Within r²SCAN, orthorhombic Al₂Ga₃Sr₃ in Cmcm is found to have a bulk modulus of 43 GPa.
Within r²SCAN+rVV10, Au(001) on ZrO2(110) (polar orthorhombic hafnia structure) (remark: this method failed a lab check: a work of adhesion's change between two substrates) is found to have a work of separation of 1.07 J/m², a work of adhesion (at most twice the metal's surface energy) of 1.07 J/m² and a contact angle of 103 degrees.
Within r²SCAN, orthorhombic Ga₂Zn₃IrNi₆C in Pmmm is found to have a density of 9.80 g/cm³, a cohesive energy of 4.24 eV/atom and a states at Fermi level of 0.553 per eV per atom.
Within r²SCAN, hexagonal AlAuMn in P6₃/mmc is found to have a formation energy of -0.41 eV/atom.
Within r²SCAN, the (001) surface of BeSnAsP in Cc (ending in half a plane of AsP over BeSn, from the bulk band edges) is found to have a surface ionization energy of 5.31 eV.
beta-HCoO₂ was studied in HSE, where its calculated smallest direct gap equals 4.229 eV.
Within r²SCAN+rVV10 with HSE06 band edges, F-43m ZnSe(100) on Cmcm Sr3Sn2O7(100) is found to have a valence offset (film less substrate) of 1.84 eV and a conduction offset (film less substrate) of 0.05 eV.
L1₂-ordered AgPt₃ (ε_biax = +2.4% in the (001) plane, all other strains zero) was studied in EAM (force field) (remark: without LO-TO splitting), where its highest zone-center phonon equals 170 cm-1.